DFT results

r2SCAN run on α-ZnP2 [P43212, no. 96] finished: one-dimensional r.m.s. amplitude of vibration of zinc atoms at 298 K = 0.091 Å, one-dimensional r.m.s. amplitude of vibration of phosphorus atoms at 298 K = 0.080 Å
r2SCAN run on Au1 Cl1 O1 [R-3, no. 148] finished: one-dimensional r.m.s. amplitude of vibration of gold atoms at 298 K = 0.090 Å, one-dimensional r.m.s. amplitude of vibration of oxygen atoms at 298 K = 0.100 Å, one-dimensional r.m.s. amplitude of vibration of chlorine atoms at 298 K = 0.147 Å
r²SCAN+U run on Al1 O3 V1 [P21/m, no. 11] finished: one-dimensional r.m.s. amplitude of vibration of aluminum atoms at 298 K = 0.062 Å, one-dimensional r.m.s. amplitude of vibration of vanadium atoms at 298 K = 0.059 Å, one-dimensional r.m.s. amplitude of vibration of oxygen atoms at 298 K = 0.070 Å
r2SCAN run on Al5 Rh2 [P63/mmc, no. 194] finished: one-dimensional r.m.s. amplitude of vibration of rhodium atoms at 298 K = 0.062 Å, one-dimensional r.m.s. amplitude of vibration of aluminum atoms at 298 K = 0.082 Å
r²SCAN+U run on inverse spinel NiAl2O4 [P4122, no. 91] finished: one-dimensional r.m.s. amplitude of vibration of nickel atoms at 298 K = 0.057 Å, one-dimensional r.m.s. amplitude of vibration of aluminum atoms at 298 K = 0.056 Å, one-dimensional r.m.s. amplitude of vibration of oxygen atoms at 298 K = 0.062 Å
r2SCAN run on Cs2S2O3·H2O [C2/m, no. 12] finished: one-dimensional r.m.s. amplitude of vibration of cesium atoms at 298 K = 0.160 Å, one-dimensional r.m.s. amplitude of vibration of hydrogen atoms at 298 K = 0.229 Å, one-dimensional r.m.s. amplitude of vibration of sulfur atoms at 298 K = 0.145 Å, one-dimensional r.m.s. amplitude of vibration of oxygen atoms at 298 K = 0.177 Å
r2SCAN run on Co3S4 [Fd-3m] finished: one-dimensional r.m.s. amplitude of vibration of cobalt atoms at 298 K = 0.066 Å, one-dimensional r.m.s. amplitude of vibration of sulfur atoms at 298 K = 0.069 Å
r2SCAN run on half-Heusler HfIrSb finished: one-dimensional r.m.s. amplitude of vibration of hafnium atoms at 298 K = 0.058 Å, one-dimensional r.m.s. amplitude of vibration of iridium atoms at 298 K = 0.059 Å, one-dimensional r.m.s. amplitude of vibration of antimony atoms at 298 K = 0.061 Å
r²SCAN+rVV10 run on Ho1 Se2 Tl1 [R-3m, no. 166] finished: one-dimensional r.m.s. amplitude of vibration of thallium atoms at 298 K = 0.148 Å, one-dimensional r.m.s. amplitude of vibration of holmium atoms at 298 K = 0.093 Å, one-dimensional r.m.s. amplitude of vibration of selenium atoms at 298 K = 0.096 Å
r2SCAN run on Ca2 O4 Zr1 [Pbam, no. 55] finished: one-dimensional r.m.s. amplitude of vibration of calcium atoms at 298 K = 0.074 Å, one-dimensional r.m.s. amplitude of vibration of zirconium atoms at 298 K = 0.062 Å, one-dimensional r.m.s. amplitude of vibration of oxygen atoms at 298 K = 0.076 Å
r2SCAN run on SrPd [Cmcm] finished: one-dimensional r.m.s. amplitude of vibration of strontium atoms at 298 K = 0.111 Å, one-dimensional r.m.s. amplitude of vibration of palladium atoms at 298 K = 0.121 Å
r²SCAN+U run on Ba1 Mo2 Ni1 O8 [R-3, no. 148] finished: one-dimensional r.m.s. amplitude of vibration of barium atoms at 298 K = 0.124 Å, one-dimensional r.m.s. amplitude of vibration of nickel atoms at 298 K = 0.088 Å, one-dimensional r.m.s. amplitude of vibration of molybdenum atoms at 298 K = 0.087 Å, one-dimensional r.m.s. amplitude of vibration of oxygen atoms at 298 K = 0.114 Å
r²SCAN+rVV10 run on Ag2HgI4 [I-4] finished: one-dimensional r.m.s. amplitude of vibration of silver atoms at 298 K = 0.239 Å, one-dimensional r.m.s. amplitude of vibration of mercury atoms at 298 K = 0.211 Å, one-dimensional r.m.s. amplitude of vibration of iodine atoms at 298 K = 0.189 Å
r2SCAN run on Nb4Ni2C [Fd-3m] finished: one-dimensional r.m.s. amplitude of vibration of niobium atoms at 298 K = 0.064 Å, one-dimensional r.m.s. amplitude of vibration of nickel atoms at 298 K = 0.074 Å, one-dimensional r.m.s. amplitude of vibration of carbon atoms at 298 K = 0.064 Å
r2SCAN run on Cu1 F1 Nb1 O3 [P-1, no. 2] finished: one-dimensional r.m.s. amplitude of vibration of copper atoms at 298 K = 0.091 Å, one-dimensional r.m.s. amplitude of vibration of niobium atoms at 298 K = 0.067 Å, one-dimensional r.m.s. amplitude of vibration of oxygen atoms at 298 K = 0.095 Å, one-dimensional r.m.s. amplitude of vibration of fluorine atoms at 298 K = 0.103 Å
r2SCAN run on CsCl-type HfCo finished: one-dimensional r.m.s. amplitude of vibration of hafnium atoms at 298 K = 0.062 Å, one-dimensional r.m.s. amplitude of vibration of cobalt atoms at 298 K = 0.071 Å